With PET-OMAD-S (machine-learned potential), we obtain for CuAu-ordered GaAlN₂ (external pressure of 4 GPa) an average lattice thermal conductivity at room temperature of 148.4 W/(m·K), a 300 K lattice thermal conductivity (LTC) transverse to the c axis of 164.4 W/(m·K), a c-axis phonon thermal conductivity κ_ph at room temperature of 116.5 W/(m·K) and a direction-averaged lattice contribution to the thermal conductivity at room temperature with every element isotopically pure of 160.4 W/(m·K).

With PET-OMat-S+D3(BJ) (machine-learned potential), we obtain for Al₄P₂AsSb (Amm2) (+1.5% equibiaxial strain in (001)) an average lattice thermal conductivity at room temperature of 30.71 W/(m·K) and a direction-averaged lattice contribution to the thermal conductivity at room temperature with every element isotopically pure of 31.18 W/(m·K).

With DFT-PBEsol, we obtain for HfTiSi₂O₈ (C222) (remark: doubtful: two programs disagree under PBEsol) an average lattice thermal conductivity at room temperature of 7.632 W/(m·K) and a direction-averaged lattice contribution to the thermal conductivity at room temperature with every element isotopically pure of 7.649 W/(m·K).

With PET-MAD-S 1.6 (machine-learned potential), we obtain for wurtzite CdSe (P63mc) (-0.75% uniaxial strain along [11-20]) (remark: doubtful) an average lattice thermal conductivity at room temperature of 7.260 W/(m·K), a 300 K lattice thermal conductivity (LTC) transverse to the c axis of 6.861 W/(m·K), a c-axis phonon thermal conductivity κ_ph at room temperature of 8.058 W/(m·K) and a direction-averaged lattice contribution to the thermal conductivity at room temperature with every element isotopically pure of 7.430 W/(m·K). Experiment gives unstrained CdSe (hexagonal, P63mc) a thermal conductivity of 6.9 W/(m K) (single crystal, along c). Experiment gives unstrained CdSe (hexagonal, point group 6mm, P63mc) a thermal conductivity of 6.2 W/(m K) (single crystal, in the basal plane, 293 K). Experiment gives unstrained CdSe (wurtzite, P63mc) a thermal conductivity of 6.2 W/(m K) (single crystal).